Computed values

At the r²SCAN level, Mg2ZnSeS2 [No. 36] shows a spontaneous polarisation of 56.8 μC/cm2, an upper limit of the energy barrier to polarisation reversal of 96.4 meV/atom, a polar double-well depth (upper bound) of 96.4 meV/atom, an intrinsic coercive field Ec (upper bound) of 28.8 MV/cm and a nonpolar reference energy per atom above the polar state of 96.4 meV/atom.
According to r²SCAN, Mg2HfSnO6 [No. 146] has a spontaneous polarisation of 76.2 μC/cm2, an upper limit of the energy barrier to polarisation reversal of 88.5 meV/atom, a polar double-well depth (upper bound) of 41.0 meV/atom, an intrinsic coercive field Ec (upper bound) of 59.9 MV/cm and a nonpolar reference energy per atom above the polar state of 41.0 meV/atom.